Calculated properties

Task: estimate the r²SCAN+rVV10 result for SnTeSe4 (space group P2/m).
Answer: dNN(Sn–Se) 2.72 Å and dNN(Te–Se) 2.80 Å

Task: estimate the r²SCAN+rVV10 result for RbLaIn2Cl6 (space group R3, no. 146).
Answer: dNN(La–Cl) 2.78 Å, dNN(In–Cl) 2.94 Å and dNN(Rb–Cl) 3.16 Å

Task: estimate the r²SCAN result for YAuGa (space group Pnma, no. 62).
Answer: dNN(Au–Ga) 2.59 Å and dNN(Y–Ga) 3.07 Å

Q: What does r²SCAN give for Ni6BP2 (space group P-62m, no. 189)?
A: The dNN(Ni–B) is 2.13 Å and the dNN(Ni–P) is 2.20 Å.

Q: What does r²SCAN give for CsNpWO6 (space group Imma, no. 74)?
A: The dNN(W–O) is 1.91 Å, the dNN(Np–O) is 2.10 Å and the dNN(Cs–O) is 3.38 Å.

Q: What does r²SCAN give for ZrAgZnIn (space group Pmmm, no. 47)?
A: The dNN(Ag–In) is 2.97 Å and the dNN(Zr–Zn) is 2.97 Å.

Q: What does r²SCAN give for Am5Ru2O12 (space group C2/m)?
A: The dNN(Ru–O) is 1.98 Å and the dNN(Am–O) is 2.31 Å.

Task: estimate the r²SCAN result for Y2MgRhO6 (space group R3).
Answer: dNN(Rh–O) 2.00 Å, dNN(Mg–O) 2.02 Å and dNN(Y–O) 2.23 Å